Mn5Si2 (space group P41212) was studied in DFT (r2SCAN), where its average Bader volume of Mn equals 11.7 Å3 and its average Bader volume of Si equals 15.5 Å3.